Simulation summary

[HSE] BaCa2(CO3)2F2 (#63): calculated least direct gap = 6.91 eV, density = 3.57 g/cm³, energy above competing phases = 6 meV/atom; vs experiment: density 3.62 g/cm³ (podlesnoite)
[r²SCAN] (101) SrHg2 surface (#74), terminated by Sr over 2 Hg: tensile surface stress averaged over directions = 0.3 N/m
[HSE] BeZn3Se3Te (#160): formation energy = -0.7 eV/atom
[r²SCAN] KRuO3 (#221): lattice constant a = 3.874 Å, density = 5.376 g/cm³, mean distance to the nearest neighbour = 2.097 Å, mean distance from Ru to its 6 nearest neighbours = 1.937 Å
[r²SCAN] BaMgPt2Si2 (#164): unscreened plasma energy of free electrons = 5.28 eV, least unscreened plasma energy over polarisations = 1.11 eV, lowest plasmon = 12.89 eV, plasmonic quality −ε1/ε2 at 633 nm = 0.28, sunlight absorbed by an opaque piece = 42 %
[r²SCAN] LiCaYS3 (C2/m): nearest neighbours (Li–S) = 2.42 Å, nearest neighbours (Y–S) = 2.69 Å, nearest neighbours (Ca–S) = 2.88 Å
[HISS+SOC] HfZr2S4Se2 (#164), neutral S-on-Se antisite defect (S_Se), 36-atom cell: calculated widest gap near the Fermi level = 1.482 eV, calculated gap between filled and empty levels = 1.482 eV
[r²SCAN] Y3PdGa3Si2 (P-62m): mean Bader basin volume (Y) = 15.6 Å³, mean Bader basin volume (Pd) = 21.7 Å³, mean Bader basin volume (Ga) = 18.4 Å³, mean Bader basin volume (Si) = 24.9 Å³
[MACE-MPA-0 (machine-learned potential)] BaAuZn2 (#166), on the lattice of BaPdZn2: lowest optical phonon at the zone centre (negative if imaginary) = 15.78 cm⁻¹
[r²SCAN] Cr4RhPd (#216): absorption of a small sphere in water (400 to 700 nm) = 11 μm²/μm³, absorption of a small sphere in water (700 to 1350 nm) = 3.9 μm²/μm³
[r²SCAN] Sr4Cu2Au5 (#10): mean Bader charge (Sr) = 1.41 e, mean Bader charge (Cu) = -0.42 e, mean Bader charge (Au) = -0.96 e
[r2SCAN+rVV10] Pb3Yb2SnTe6 (P3m1): formation energy = -0.9 eV/atom
[LDA] Nb2VS3 (#155): formation energy = -1.2 eV/atom
[HSE] non-crystalline N-Si (42.9 at.% Si, balance N), Cl substituting for N (Cl_N) (remark: this method failed its lab check in oxides; a learned potential made the glass): standard deviation over sites of the transition level above valence band (+2/+1) = 0.47 eV, standard deviation over sites of the transition level above valence band (+1/0) = 0.67 eV, standard deviation over sites of the transition level above valence band (+2/0) = 0.42 eV
[GGA-PBEsol] TaCoGe (Pnma): bulk modulus = 235 GPa
[r2SCAN+rVV10] CsTaI6 (C2/c): quadrupole coupling size (Ta) = 132 MHz, highest NQR line (Ta) = 26.1 MHz
[r²SCAN] Rb2CuAuCl6 (#139): formation energy = -1.3 eV/atom
[r²SCAN] ZrCrAl (#74): mean Bader basin volume (Zr) = 17.2 Å³, mean Bader basin volume (Cr) = 17.9 Å³, mean Bader basin volume (Al) = 17.8 Å³
[r2SCAN+rVV10] Pb(SCN)2 (C2/c): electron mass (along b) = 0.63 m_e, electron mass (along [10−1]) = 0.84 m_e, electron mass (at 10° from [101]) = 2.8 m_e
[r2SCAN+rVV10] KRhBr4 (#15): volume = 31 Å³/atom
[r2SCAN+rVV10] ordered Ba0.5Sr1.5Cu (#12): shear modulus = 9.8 GPa, Young's modulus = 24.2 GPa, Poisson ratio = 0.23, density = 3.71 g/cm³, hydrostatic bulk modulus = 14.4 GPa, universal anisotropy index = 0.55
[r2SCAN+SOC] L12 CrPd3 (remark: not the ground state): net magnetic moment = 0.8 μB/atom
[HSE] Cd2ZnS3 (#186): calculated smallest direct gap = 2.353 eV
[SCAN] Ba2LuBiO6 (#148): formation energy = -2.7 eV/atom
[r²SCAN] (010) MnRu6Si5 surface (#65), terminated by Ru2Si2 over MnRu2Si: work function = 5.0 eV
[r2SCAN with HSE06 band edges] Zn2SnSiN4 (Pmn21), Ni on Sn's site (remark: further charges may be stable): zero phonon line (electron capture at charge 0) = 1.41 eV, relaxation energy (electron capture at charge 0) = 0.25 eV, mean phonon energy (electron capture at charge 0) = 77 meV, lower bound on the Huang Rhys factor (electron capture at charge 0) = 3.2, classical barrier to nonradiative capture (electron capture at charge 0) = 1.38 eV, emission peak if radiative (electron capture at charge 0) = 1.16 eV
[r2SCAN+rVV10] zincblende CuCl: formation energy = -0.6 eV/atom; vs experiment: formation enthalpy -135 kJ/mol, or -0.7 eV/atom (cubic)
[r2SCAN with HSE06 band edges] Bi3In5S12 (#12), Pb substituting for Bi (Pb_Bi), site 4i at 0.45 0 0.29: transition level above valence band (+1/-1) = 0.14 eV, transition level below conduction band (+1/-1) = 1.95 eV
[r²SCAN] SrCu4Si (#65): bulk modulus = 96 GPa
[HSE] K2Sr3Br8 (#12): calculated band gap = 5.7 eV
[r²SCAN] LaMn2Al2C (P4/mmm): states at the Fermi level per eV per atom of its element (La 5d) = 0.53, states at the Fermi level per eV per atom of its element (La 4f) = 0.063, states at the Fermi level per eV per atom of its element (Mn 3d) = 0.46, states at the Fermi level per eV per atom of its element (Al 3p) = 0.18, states at the Fermi level per eV per atom of its element (C 2p) = 0.18
[r²SCAN] Bi4Nb2O11 (P-1): electrons per atom (filled shells, Bi 6s) = 1.8, band centre from the valence band top (filled shells, Bi 6s) = -8.14 eV, electrons per atom (filled shells, Bi 6p) = 1.3, band centre from the valence band top (filled shells, Bi 6p) = -3.69 eV, electrons per atom (filled shells, Nb 4d) = 2.5, band centre from the valence band top (filled shells, Nb 4d) = -3.92 eV